| crystal | symmetry | system | method | remark | result | expt. |
|---|---|---|---|---|---|---|
| DyLaRb2Se4 | P2/m, #10 | - | r²SCAN+rVV10 | - | volume 31.8 Å³ per atom | - |
| Cr9FeB6 | I4/m | - | r²SCAN | - | states at the Fermi level 0.58 per eV per atom | - |
| Ba3Se2S | P-3m1 | holes | HSE06+SOC | - | highest power factor over relaxation time (300 K) 13 ×10¹⁰ W/(m K² s); highest power factor over relaxation time (600 K) 32 ×10¹⁰ W/(m K² s); highest power factor over relaxation time (900 K) 46 ×10¹⁰ W/(m K² s) | - |
| rock-salt zinc(II) oxide | Fm-3m, #225 | - | r²SCAN | - | density 6.95 g/cm³; cohesive energy 3.69 eV/atom | density = 6.91 g/cm³ (rock salt); ZnO (P63mc): cohesive energy = 174 kcal/mol, or 3.77 eV per atom |
| amorphous Hf64Al18Zr18 oxide | - | - | r²SCAN+rVV10 | a learned potential made the glass; this method failed its lab check; its conductivities tend to be low | Allen-Feldman thermal conductivity (600 K) 1.04 W/(m K) | - |
| Ti6C | P-31m | (0001) surface, slab: large | RPBE | - | adsorption energy of H by RPBE -1.05 eV | - |
| scandium sesquisulfide | Fddd, #70 | Mn(Sc) center, site 16g at 0.12 0.12 0.04 | r²SCAN with HSE06 band edges | - | zero phonon line (hole capture at charge -1) 1.18 eV; relaxation energy (hole capture at charge -1) 0.50 eV; mean phonon energy (hole capture at charge -1) 32 meV; lower bound on the Huang Rhys factor (hole capture at charge -1) 15.5; classical barrier to nonradiative capture (hole capture at charge -1) 0.24 eV; emission peak if radiative (hole capture at charge -1) 0.69 eV | - |
| SrCaZnSbP | Cmc21 | electrons | r²SCAN+SOC | The undoped crystal's own electrons and holes change the coefficient by 10 μV/K or more up to 10¹⁹ per cm³ at 600 K and up to 10¹⁹ at 900 K, and the second set's often at heavier doping and lower temperature too. Those values, of which some even have their sign reversed, hang on the gap, and on giving electrons and holes the same relaxation time. r2SCAN usually makes a gap too narrow. HSE06 gives these bands a gap of 0.61 eV | highest power factor over relaxation time (300 K) 6.3 ×10¹⁰ W/(m K² s); highest power factor over relaxation time (600 K) 13 ×10¹⁰ W/(m K² s); highest power factor over relaxation time (900 K) 19 ×10¹⁰ W/(m K² s) | - |
| InTe3YZn | Pnma, #62 | - | r²SCAN+rVV10 shifted to the HSE06 gap | - | theoretical onset above band gap 0.39 eV; onset of direct absorption at 10 per μm 2.52 eV; direct absorption at 589 nm 3.8 per μm; efficiency of an ideal solar cell 0.5 μm thick by direct absorption 21.4 % | - |
| CdMgTe2 | P-4m2, #115 | Vac(Te) center, in the growth that favours it most | r²SCAN+rVV10 with HSE06 band edges | further charges may be stable | formation energy with Fermi level in mid gap 2.12 eV | - |
| amorphous Si60Y29Al11 oxide | - | - | r²SCAN+rVV10 | a learned potential made the glass | density 3.371 g/cm³; Young's modulus 83.176 GPa; mean coordination of the cations 4.777; mean bond length 1.923 Å; formation energy -3.250 eV/atom | - |
| P4/mmm MnPt(110) on Pm-3m Cu3Au(110) | - | - | r²SCAN+rVV10 | - | work of separation 3.16 J/m²; shortest distance across 2.41 Å; contact potential 0.10 eV | - |
| HfIrZn | Cmcm, #63 | - | r²SCAN | - | field gradient Vzz (Hf) 14.0 ×10²¹ V/m²; quadrupole coupling size (Hf) 1137 MHz; field gradient Vzz (Zn) 10.4 ×10²¹ V/m²; field gradient's asymmetry (Zn) 0.28 | - |
| Ag2BeGeS4 | I-4 | electrons | r²SCAN+SOC | - | Seebeck coefficient at 600 K (doping 1e+18 per cm³) -437 μV/K; Seebeck coefficient at 600 K (doping 1e+19 per cm³) -252 μV/K; Seebeck coefficient at 600 K (doping 1e+20 per cm³) -140 μV/K; Seebeck coefficient at 600 K (doping 1e+21 per cm³) -63 μV/K | - |
| O7SbTb3 | Cmcm, #63 | - | r²SCAN | - | mean on site force constant (Tb) 220 N/m; mean on site force constant (Sb) 609 N/m; mean on site force constant (O) 203 N/m | - |
| Hf2MnRh | P4/mmm, #123 | - | r²SCAN | - | states at Fermi level with spin-orbit coupling 0.31 per eV per atom; cohesive energy with spin-orbit coupling 5.63 eV/atom | - |
| F7H2Hg2 | P-1, #2 | - | r²SCAN+rVV10 | - | states at Fermi level with spin-orbit coupling 0.10 per eV per atom | - |
| CaCuO7P2 | P2_1/c, #14 | - | PBE+D3 | - | lattice constant a 5.249 Å; lattice constant b 8.063 Å; lattice constant c 13.268 Å; cell angle β 112.02 degrees | - |
| Ag5Cu3 | P4/mmm, #123 | +1.5% uniaxial strain along [110] | PBEsol | - | volume 14.7 Å³ per atom | - |
| Fe4MgV | F-43m, #216 | on the lattice of MgTiFe4 | PBEsol | doubtful | magnetic moment 0.93 μB per atom | - |
| AgIn3P2Se2 | P-4m2 | - | r²SCAN+rVV10 | - | percent change of axes for 1 percent of volume (a) 0.34; percent change of axes for 1 percent of volume (c) 0.33 | - |
| FH2Na3 | P-3m1, #164 | - | r²SCAN shifted to the HSE06 gap | - | refractive index at long wavelengths 1.54; electronic permittivity 2.38; refractive index at 589 nm 1.57; birefringence at long wavelengths 0.021; birefringence at 589 nm 0.025; Abbe number 25 | - |
| Ni0.667Mg0.333Ta2O6 | P4_2/mnm, #136 | randomly mixed alloy | r²SCAN+U | - | mean nearest neighbour distances (Ni–O) 2.09 Å; mean nearest neighbour distances (Mg–O) 2.09 Å | - |
| BiIrZr | F-43m, #216 | p-type carriers | HSE06+SOC | - | highest power factor over relaxation time (300 K) 8.3 ×10¹⁰ W/(m K² s); highest power factor over relaxation time (600 K) 31 ×10¹⁰ W/(m K² s); highest power factor over relaxation time (900 K) 60 ×10¹⁰ W/(m K² s) | - |